First-principles data

| Formula | Symmetry | Theory | Vibrational entropy S_vib at T = 50 K [J/(mol K)] | Vibrational entropy S_vib at T = 100 K [J/(mol K)] | Vibrational entropy S_vib at T = 200 K [J/(mol K)] | Vibrational entropy S_vib at T = 298 K [J/(mol K)] | Vibrational entropy S_vib at T = 600 K [J/(mol K)] | Vibrational entropy S_vib at T = 1000 K [J/(mol K)] |
|---|---|---|---|---|---|---|---|---|
| monoclinic ZrVO4F | No. 12 | DFT (r2SCAN) | 8.4 | 33.6 | 89.6 | 137.2 | 239.4 | 323.4 |